When MoSe2, doped with 10^19.2 cm⁻³ Nb, grown at 700 °C with anion share 0.7 is calculated with VASP (PBEsol), the common logarithm of the number of holes per cubic centimeter is 18.74, the acceptor ionization energy E_A is 0.0840 eV, the log₁₀ solid solubility (cm⁻³) is 20.88 and the μ − μ_sat is -0.775 eV.
When GaSb, doped with 10^16.1 cm⁻³ Zn, grown at 700 °C with anion share 0.75 and 10^−1 bar of hydrogen, annealed at 400 °C is calculated with VASP (PBEsol), the common logarithm of the number of holes per cubic centimeter is 19.36, the acceptor ionization energy E_A is 0.0105 eV, the log₁₀ solid solubility (cm⁻³) is 20.75 and the μ − μ_sat is -1.41 eV.
When Ge_(1−x)Si_x (x = 10%) doped with 10^19.2 cm⁻³ Ga and grown at 900 °C is calculated with VASP (PBEsol with hybrid band edges), the common logarithm of the number of holes per cubic centimeter is 19.20, the log₁₀ solid solubility (cm⁻³) is 20.62 and the μ − μ_sat is -0.773 eV.
When Si_(1−x)Ge_x (x = 5%) doped with 10^19.02 cm⁻³ Ga and grown at 700 °C is calculated with VASP (PBEsol with hybrid band edges), the common logarithm of the number of holes per cubic centimeter is 19.02, the acceptor ionization energy E_A is 0.0413 eV, the log10 of the compensating charge concentration in cm⁻³ is 12.85 and the μ − μ_sat is 0.00488 eV.
When SnSe:Na (N_Na = 10^20.25 cm⁻³, T_growth = 495 °C, anion share = 0.5) is calculated with VASP (PBEsol with hybrid band edges), the common logarithm of the number of holes per cubic centimeter is 20.18, the acceptor ionization energy E_A is 0.00163 eV and the μ − μ_sat is 0.151 eV.
We ran VASP (PBEsol with hybrid band edges) on AlSb:Si (N_Si = 10^18.5 cm⁻³, T_growth = 525 °C, anion share = 0.2) and found that its common logarithm of the number of holes per cubic centimeter is 17.99, its acceptor ionization energy E_A is 0.0288 eV, its log₁₀ solid solubility (cm⁻³) is 17.90 and its μ − μ_sat is 0.119 eV.
When GaSe:Cd (N_Cd = 10^18.1 cm⁻³, T_growth = 900 °C, anion share = 0.94) is calculated with HSE06 defect energies in mass action, the common logarithm of the number of holes per cubic centimeter is 16.42, the log10 of the compensating charge concentration in cm⁻³ is 16.06 and the μ − μ_sat is 0.247 eV.
We ran VASP (PBEsol) on Al/Ge co-doped 4H-SiC (N_Al = 10^20.4 cm⁻³, N_Ge = 10^19.8 cm⁻³, T_growth = 2200 °C, anion share = 0.9) and found that its common logarithm of the number of holes per cubic centimeter is 20.40 and its μ − μ_sat is -0.286 eV.